Calculated properties

Calculations on CaNiGe (space group C2/m) with DFT (r2SCAN) yield an interband ε2 (0.5 eV) of 42, an interband ε2 (0.75 eV) of 30, an interband ε2 (1 eV) of 26, an interband ε2 (1.25 eV) of 23, an interband ε2 (1.5 eV) of 21 and an interband ε2 (2 eV) of 11. Calculations on MgMnB2O5 (space group P-1) with r2SCAN+U yield an elastic constant (C11) of 157 GPa, an elastic constant (C12) of 72.7 GPa, an elastic constant (C13) of 85.7 GPa, an elastic constant (C22) of 253 GPa, an elastic constant (C23) of 105 GPa and an elastic constant (C33) of 259 GPa. With r2SCAN+U, we obtain for ZnCoTi(PO4)3 (space group R3c) a quadrupole coupling size (Co) of 214 MHz, a highest NQR line (Co) of 45.9 MHz, a field gradient Vzz (Ti) of 0.34 ×10²¹ V/m², a field gradient's asymmetry (Ti) of 0.00, a quadrupole coupling size (Ti) of 2.03 MHz and a highest NQR line (Ti) of 0.435 MHz. With DFT (r2SCAN), we obtain for Zr3Pd4Zn2 (space group C2/m) a mean Bader basin volume (Zr) of 14.1 Å³, a mean Bader basin volume (Pd) of 20.9 Å³ and a mean Bader basin volume (Zn) of 15.1 Å³. Calculations on YNi2Si2 (space group I4/mmm) (+1% biaxial strain in the (110) plane) with DFT (r2SCAN) yield a lowest optical phonon at the zone centre (negative if imaginary) of 136.3 cm⁻¹. With DFT (r2SCAN), we obtain for Er2Au2Sn (space group P42/mnm) an electrons per atom (filled shells, Sn 5p) of 3.0 and a band centre from the Fermi level (filled shells, Sn 5p) of -2.84 eV. With DFT (r2SCAN), we obtain for V4Mo3Cr (space group P4/mmm) a shear modulus of 63.9 GPa, a Young's modulus of 173 GPa, a Poisson ratio of 0.35, a density of 8.10 g/cm³, a hydrostatic bulk modulus of 194 GPa and a universal anisotropy index of 1.5. Calculations on RbNi18Al12Te2 (space group P4/mmm) with DFT (r2SCAN) yield a formation energy of -0.57 eV/atom. Calculations on NaAgN2O6 (space group R-3) with DFT (LDA) (remark: doubtful: it includes the strain energy of another functional's geometry) yield an energy of mixing from NaNO3 and AgNO3 in the R-3c structure of -2.456 meV/atom. Calculations on Sr3Ga4O9 (space group P-1) with DFT (r2SCAN) yield a rms displacement along one axis at 298 K (Sr) of 0.091 Å, a rms displacement along one axis at 298 K (Ga) of 0.081 Å and a rms displacement along one axis at 298 K (O) of 0.105 Å. Calculations on Cs3Cr2I9 (space group P63/mmc) with r2SCAN+U+rVV10 yield a sizes of spin moments (with spin-orbit coupling, Cr) of 3.19 μB. Calculations on Mo6GaGe (space group Pm-3) with DFT (r2SCAN) yield a longitudinal speed of sound in a polycrystal of 6.529 km/s, a transverse speed of sound in a polycrystal of 3.616 km/s and an elastic Debye temperature of 485.4 K. Calculations on LaGaOS2 (space group Pbcm) with hybrid DFT (HSE06) yield a formation energy of -2.07 eV/atom. Calculations on Ni on Cd's site in Ag2CdSiTeSe3 (space group Cm) with r2SCAN+rVV10 with HSE06 band edges yield a zero phonon line (hole capture at charge -1) of 0.81 eV, a relaxation energy (hole capture at charge -1) of 0.12 eV, an emission peak if radiative (hole capture at charge -1) of 0.69 eV and an emission width at 300 K (hole capture at charge -1) of 0.19 eV. Calculations on CsCl-type cesium iodide with vdW-DF-cx yield a TO phonon at Γ of 63.2 cm⁻¹. As measured, it has a zone-centre TO phonon of 63.71 cm⁻¹. With r2SCAN+U+rVV10, we obtain for RbFe2I8 (space group C2/m) a layer electron affinity of 5.64 eV, a layer thickness between outermost nuclei of 4.23 Å, a layer spacing in the crystal of 5.99 Å and a shortest contact between layers of 4.03 Å.